First-principles data

When manganese dihydride [I4/mmm, No. 139] is calculated with PBEsol (remark: not the ground state), the cell volume is 33.95 Å³ and the number of atoms in the cell is 6.

We ran LDA on trigonal TiTaGaC [P-3m1] and found that its cell volume is 106.9 Å³ and its number of atoms in the cell is 8.

We ran r²SCAN on trigonal ZrWN<sub>2</sub> [P-3m1] and found that its cell volume is 44.19 Å³, its number of formula units Z is 1 and its volume per atom is 11.05 Å³.

We ran optB88-vdW on rhombohedral In<sub>5</sub>P<sub>3</sub>Sb<sub>2</sub> [R3m] and found that its cell volume (hexagonal axes) is 921.8 Å³, its number of formula units Z is 3 and its volume per atom is 30.73 Å³.

When Lu2ScSn3O6 [C2/m] is calculated with optPBE-vdW, the cell volume (24 atoms) is 398.9 Å³ and the volume per atom is 16.62 Å³.

We ran r2SCAN+rVV10 on triclinic C<sub>11</sub>H<sub>15</sub>BO<sub>3</sub> [P-1] and found that its cell volume is 520.8 Å³ and its number of formula units Z is 2.

We ran r2SCAN+rVV10 on HoMnPS [Pmn21] and found that its cell volume is 519.6 Å³ and its number of atoms in the cell is 24.

We ran r²SCAN on CrTe2 [R-3m] and found that its cell volume (hexagonal axes, 9 atoms) is 247.8 Å³.

When trigonal LiCuVF<sub>6</sub> [P312] is calculated with PBEsol, the cell volume (Z = 1) is 94.59 Å³.

When LiOs2AgO6 [R32] is calculated with PET-OMat-S (machine-learned potential), the cell volume (hexagonal axes, Z = 3) is 330.1 Å³.

We ran r2SCAN+U on monoclinic MnSn<sub>2</sub>F<sub>6</sub> [C2/c] and found that its cell volume is 821.5 Å³ and its number of formula units Z is 4.

When cubic Cs<sub>2</sub>PoI<sub>6</sub> [Fm-3m] is calculated with HSE06, the cell volume (Z = 4) is 1769 Å³ and the volume per atom is 49.14 Å³.

When tetragonal Mg<sub>2</sub>SnSiN<sub>4</sub> [I-4] is calculated with PET-MAD-S 1.6 (machine-learned potential), the cell volume is 195.4 Å³, the number of formula units Z is 2 and the volume per atom is 12.21 Å³.

We ran HSE06 on tetragonal Pb<sub>4</sub>Zr<sub>3</sub>O<sub>10</sub> [I4/mmm] and found that its cell volume (34 atoms) is 504.0 Å³.

We ran PBEsol on Cd2AuZn3 [R-3m] and found that its cell volume (hexagonal axes) is 300.9 Å³ and its number of formula units Z is 3.

We ran PBEsol on tetragonal Cd<sub>2</sub>GeTe<sub>4</sub> [I-4] and found that its cell volume is 447.3 Å³ and its number of formula units Z is 2.

We ran HSE06 on monoclinic Pb<sub>3</sub>CdSSe<sub>3</sub> [Cm] and found that its cell volume (Z = 2) is 433.3 Å³.

When ScLaAl2Si2 [P-3m1] is calculated with PET-OMAD-S (machine-learned potential), the cell volume is 118.8 Å³ and the number of atoms in the cell is 6.

When rhombohedral BaMgGa<sub>2</sub>C<sub>6</sub> [R3m] is calculated with r²SCAN, the cell volume (hexagonal axes) is 433.8 Å³ and the number of atoms in the cell is 30.

When Na3SbSe3 [P213] is calculated with r2SCAN+rVV10, the cell volume is 710.6 Å³ and the number of formula units Z is 4.

When WNiRu [P-6m2] is calculated with r²SCAN, the cell volume is 238.0 Å³ and the number of atoms in the cell is 18.

We ran r²SCAN on Ba4Nb3F20 [Cc] and found that its cell volume is 1761 Å³ and its number of atoms in the cell is 108.

We ran vdW-DF3-opt2 on SnGeSi [P3m1] and found that its cell volume is 312.6 Å³ and its number of formula units Z is 4.

When tetragonal CsKNa<sub>2</sub>Se<sub>2</sub> [P4mm] is calculated with PET-OMat-S (machine-learned potential), the cell volume is 195.6 Å³ and the number of formula units Z is 1.

When orthorhombic FeCu<sub>5</sub>Ga<sub>3</sub>Sn [Cmcm] is calculated with PBE, the cell volume (Z = 4) is 599.6 Å³.

We ran MACE-MPA-0 (machine-learned potential) on orthorhombic TiNbO<sub>4</sub> [Cmmm] and found that its cell volume is 138.3 Å³ and its number of formula units Z is 2.

We ran r²SCAN on monoclinic HfTi<sub>2</sub>PdNi<sub>3</sub>P<sub>4</sub> [Pm] and found that its cell volume is 155.7 Å³ and its number of formula units Z is 1.

When rhombohedral Zr<sub>3</sub>SiO<sub>8</sub> [R-3m] is calculated with PBE, the cell volume (hexagonal axes) is 387.5 Å³ and the number of formula units Z is 3.

When Ta3W2 [I4/mmm] is calculated with r²SCAN, the cell volume (10 atoms) is 170.3 Å³.

We ran MS1 on tetragonal Hf<sub>2</sub>TiSb [P4/mmm] and found that its cell volume (Z = 1) is 81.52 Å³ and its volume per atom is 20.38 Å³.

We ran HSE06+D3(BJ) on monoclinic Hf<sub>4</sub>Se<sub>5</sub>S<sub>3</sub> [Pm] and found that its cell volume is 278.0 Å³ and its number of formula units Z is 1.

We ran r²SCAN on SmBe2Si2 [I4/mmm] and found that its cell volume (10 atoms) is 152.1 Å³.